Calculated properties

Ge2 Mg6 Si1 (Immm) by r2SCAN + SOC -> energy separation between the VBM and the split-off band 0.14 eV, spin-splitting energy ΔE (VB) 0.00 meV, valence-band linear Rashba/Dresselhaus spin-splitting coefficient 0.00 eV Å, conduction-band spin splitting Δc 0.00 meV, conduction band spin splitting parameter αc 0.00 eV Å
Hg1 Se3 Zn2 (Cc) by r2SCAN + SOC -> energy separation between the VBM and the split-off band 0.33 eV, spin-splitting energy ΔE (VB) 0.00 meV, valence-band linear Rashba/Dresselhaus spin-splitting coefficient 0.09 eV Å, conduction-band spin splitting Δc 0.00 meV
Al1 Cu1 S1 Te1 (I2_12_12_1) by r2SCAN + SOC -> energy separation between the VBM and the split-off band 0.25 eV, spin-splitting energy ΔE (VB) 9 meV, valence-band linear Rashba/Dresselhaus spin-splitting coefficient 0.18 eV Å, conduction-band spin splitting Δc 0.00 meV
As3 Be3 Sc1 (R-3) by r2SCAN + SOC -> energy separation between the VBM and the split-off band 0.34 eV, spin-splitting energy ΔE (VB) 0.00 meV, valence-band linear Rashba/Dresselhaus spin-splitting coefficient 0.00 eV Å, conduction-band spin splitting Δc 0.00 meV, conduction band spin splitting parameter αc 0.00 eV Å
Cu3In3SiSe8 (P-4) by r2SCAN + SOC -> energy separation between the VBM and the split-off band 0.12 eV, spin-splitting energy ΔE (VB) 0.00 meV, valence-band linear Rashba/Dresselhaus spin-splitting coefficient 0.15 eV Å, conduction-band spin splitting Δc 0.00 meV
Be3 Te4 Zn1 (P-43m) by r2SCAN + SOC -> energy separation between the VBM and the split-off band 0.90 eV, spin-splitting energy ΔE (VB) 0.00 meV, conduction-band spin splitting Δc 0.00 meV
Ca2CdAsP (Cmc21) by r2SCAN + SOC -> energy separation between the VBM and the split-off band 0.13 eV, spin-splitting energy ΔE (VB) 0.00 meV, valence-band linear Rashba/Dresselhaus spin-splitting coefficient 0.12 eV Å, conduction-band spin splitting Δc 0.00 meV, conduction band spin splitting parameter αc 0.06 eV Å
ordered SrSe0.25S0.75 (Pm-3m) by r2SCAN + SOC -> energy separation between the VBM and the split-off band 0.19 eV, spin-splitting energy ΔE (VB) 0.00 meV, valence-band linear Rashba/Dresselhaus spin-splitting coefficient 0.00 eV Å, ΔSO (conduction band) 0.001 eV, conduction-band spin splitting Δc 0.00 meV
Cd1 Cs1 Sc1 Se3 (P2_1/m) by r2SCAN + SOC -> energy separation between the VBM and the split-off band 0.33 eV, spin-splitting energy ΔE (VB) 0.00 meV, valence-band linear Rashba/Dresselhaus spin-splitting coefficient 0.00 eV Å, conduction-band spin splitting Δc 0.00 meV, conduction band spin splitting parameter αc 0.00 eV Å
Ca3BiBr3 (Pm-3m) by r2SCAN + SOC -> energy separation between the VBM and the split-off band 1.67 eV, spin-splitting energy ΔE (VB) 0.00 meV, valence-band linear Rashba/Dresselhaus spin-splitting coefficient 0.00 eV Å, conduction-band spin splitting Δc 0.00 meV, conduction band spin splitting parameter αc 0.00 eV Å